Task: estimate the r2SCAN+SOC result for tetragonal Sr3Cu2Fe2O5Se2 (I4/mmm, tetragonal) (remark: other calculations of this phase find no net moment).
Answer: net moment 9.25 μB/formula unit

Q: What does HSEsol give for monoclinic Ca36N11Te18F (C2, monoclinic)?
A: The net moment is 0.00 μB/formula unit.

Q: What does PBEsol give for monoclinic LiMgF3 (P2_1/c, monoclinic)?
A: The net moment is 0.00 μB/formula unit.

Task: estimate the r²SCAN result for orthorhombic PbCrPa2O8 (Cmmm, orthorhombic).
Answer: net moment 0.00 μB/formula unit

Q: What does r²SCAN give for Ti2Nb2O9 (Pmmn)?
A: The net moment is 0.00 μB/formula unit.

Q: What does r²SCAN give for tetragonal EuCr2As2 (I4/mmm, tetragonal)?
A: The net moment is 0.00 μB/formula unit.

Task: estimate the r2SCAN+U result for Tl2WF6 (P21/c).
Answer: net moment 2.00 μB/formula unit

Task: estimate the r²SCAN result for trigonal CaIr2O6 (P-31m, trigonal) (remark: the magnetic order is undecided).
Answer: net moment 0.00 μB/formula unit

Q: What does r2SCAN+rVV10 give for tetragonal Nd5Zn4I (P4/mmm, tetragonal) (remark: 4f moments left out; the magnetic order is undecided)?
A: The net moment is 1.43 μB/formula unit.

Task: estimate the HSEsol result for tetragonal Fe3CoPd2Ni6 (P4mm, tetragonal) (remark: another spin order may be lower).
Answer: net moment 17.44 μB/formula unit

Q: What does r²SCAN give for hexagonal Mg2Hg (P-62m, hexagonal)?
A: The net moment is 0.00 μB/formula unit.

Q: What does r²SCAN give for rhombohedral TlZrS2 (R-3m, rhombohedral)?
A: The net moment is 0.00 μB/formula unit.

Task: estimate the r2SCAN+U result for Bi3V16O32 (P1).
Answer: net moment 23.00 μB/formula unit

Task: estimate the r²SCAN result for hexagonal Ba3V2IrO9 (P6_3/mmc, hexagonal).
Answer: net moment 0.00 μB/formula unit

Q: What does r²SCAN give for cubic V3Co3O (Fd-3m, cubic)?
A: The net moment is 8.01 μB/formula unit.

Q: What does r2SCAN+rVV10 give for monoclinic Y6GaTe3Se2 (C2/m, monoclinic)?
A: The net moment is 0.00 μB/formula unit.